DFT results

Sc4MnRu (space group Pmmn) | r²SCAN | unit cell volume: 241.0 Å³ | number of atoms in the cell: 12
tin (space group #221) | PET-OMAD-S (machine-learned potential) | unit cell volume: 27.83 Å³ | number of atoms in the cell: 1
α-Ti (space group P63/mmc) | spline MEAM (force field) | volume of the unit cell (2 atoms): 34.79 Å³
iron mononitride (space group #139) | HSE06 | unit-cell volume: 38.12 Å³ | number of formula units Z: 2